[r²SCAN] Co3RhIr12 [P4/mmm]: PDOS(EF) of cobalt 3d orbitals per eV per atom of Co = 0.80, PDOS(EF) of rhodium 4d orbitals per eV per atom of Rh = 0.82, PDOS(EF) of iridium 5d orbitals per eV per atom of Ir = 0.79
[r²SCAN] Nb6Zn6N [Fd-3m]: PDOS(EF) of niobium 4d orbitals per eV per atom of Nb = 0.61, PDOS(EF) of zinc 3d orbitals per eV per atom of Zn = 0.012, PDOS(EF) of nitrogen 2p orbitals per eV per atom of N = 0.037